Within HSE06 + SOC, n-type conduction in stannite Cu2HgSnTe4 is found to have a Seebeck coefficient S at T = 300 K and doping concentration 1e+18 cm⁻³ of -324 μV K⁻¹, a Seebeck coefficient S at T = 300 K and doping concentration 1e+19 cm⁻³ of -151 μV K⁻¹ and a Seebeck coefficient S at T = 300 K and doping concentration 1e+20 cm⁻³ of -45 μV K⁻¹. Positive charge carriers (holes) in YCl3 (C2/m, #12) was studied in HSE06 + SOC, where its Seebeck coefficient S at T = 300 K and doping concentration 1e+18 cm⁻³ equals 603 μV K⁻¹, its Seebeck coefficient S at T = 300 K and doping concentration 1e+19 cm⁻³ equals 406 μV K⁻¹, its Seebeck coefficient S at T = 300 K and doping concentration 1e+20 cm⁻³ equals 216 μV K⁻¹ and its Seebeck coefficient S at T = 300 K and doping concentration 1e+21 cm⁻³ equals 76 μV K⁻¹. Positive charge carriers (holes) in Bi2PdO4 (P4/ncc, #130) was studied in r²SCAN + SOC (remark: The undoped crystal's own electrons and holes change the coefficient by 10 μV/K or more up to 10¹⁹ per cm³ at 300 K, up to 10²⁰ at 600 K and up to 10²⁰ at 900 K, and the second set's often at heavier doping and lower temperature too. Those values hang on the gap, and on giving electrons and holes the same relaxation time. r2SCAN usually makes a gap too narrow. HSE06 gives these bands a gap of 1.43 eV), where its Seebeck coefficient S at T = 300 K and doping concentration 1e+18 cm⁻³ equals 212 μV K⁻¹, its Seebeck coefficient S at T = 300 K and doping concentration 1e+19 cm⁻³ equals 474 μV K⁻¹, its Seebeck coefficient S at T = 300 K and doping concentration 1e+20 cm⁻³ equals 294 μV K⁻¹ and its Seebeck coefficient S at T = 300 K and doping concentration 1e+21 cm⁻³ equals 79 μV K⁻¹. Within r²SCAN + SOC, n-type conduction in Ba2PtZrO6 (Fm-3m, #225) is found to have a Seebeck coefficient S at T = 300 K and doping concentration 1e+18 cm⁻³ of -631 μV K⁻¹, a Seebeck coefficient S at T = 300 K and doping concentration 1e+19 cm⁻³ of -432 μV K⁻¹, a Seebeck coefficient S at T = 300 K and doping concentration 1e+20 cm⁻³ of -235 μV K⁻¹ and a Seebeck coefficient S at T = 300 K and doping concentration 1e+21 cm⁻³ of -57 μV K⁻¹. Positive charge carriers (holes) in BaAl4O7 (C2/c, #15) was studied in HSE06 + SOC, where its Seebeck coefficient S at T = 300 K and doping concentration 1e+18 cm⁻³ equals 681 μV K⁻¹, its Seebeck coefficient S at T = 300 K and doping concentration 1e+19 cm⁻³ equals 482 μV K⁻¹, its Seebeck coefficient S at T = 300 K and doping concentration 1e+20 cm⁻³ equals 282 μV K⁻¹ and its Seebeck coefficient S at T = 300 K and doping concentration 1e+21 cm⁻³ equals 65 μV K⁻¹. N-type conduction in AgCuIn2Te2Se2 (C2, #5) was studied in r²SCAN + SOC (remark: The undoped crystal's own electrons and holes change the coefficient by 10 μV/K or more up to 10¹⁸ per cm³ at 600 K and up to 10¹⁹ at 900 K, and the second set's often at heavier doping and lower temperature too. Those values hang on the gap, and on giving electrons and holes the same relaxation time. r2SCAN usually makes a gap too narrow. HSE06 gives these bands a gap of 0.65 eV), where its Seebeck coefficient S at T = 300 K and doping concentration 1e+18 cm⁻³ equals -122 μV K⁻¹ and its Seebeck coefficient S at T = 300 K and doping concentration 1e+19 cm⁻³ equals -48 μV K⁻¹. Within r²SCAN + SOC, n-type conduction in CaAs3 (P-1, #2) (remark: The undoped crystal's own electrons and holes change the coefficient by 10 μV/K or more up to 10¹⁹ per cm³ at 300 K, up to 10²⁰ at 600 K and up to 10²⁰ at 900 K, and the second set's often at heavier doping and lower temperature too. Those values, of which some even have their sign reversed, hang on the overlap, and on giving electrons and holes the same relaxation time. r2SCAN can close a real gap) is found to have a Seebeck coefficient S at T = 300 K and doping concentration 1e+18 cm⁻³ of 3 μV K⁻¹, a Seebeck coefficient S at T = 300 K and doping concentration 1e+19 cm⁻³ of -41 μV K⁻¹ and a Seebeck coefficient S at T = 300 K and doping concentration 1e+20 cm⁻³ of -53 μV K⁻¹. Positive charge carriers (holes) in TmAgSi (P-62m, #189) was studied in HSE06, where its Seebeck coefficient S at T = 300 K and doping concentration 1e+18 cm⁻³ equals -15 μV K⁻¹, its Seebeck coefficient S at T = 300 K and doping concentration 1e+19 cm⁻³ equals -15 μV K⁻¹, its Seebeck coefficient S at T = 300 K and doping concentration 1e+20 cm⁻³ equals -13 μV K⁻¹ and its Seebeck coefficient S at T = 300 K and doping concentration 1e+21 cm⁻³ equals 36 μV K⁻¹.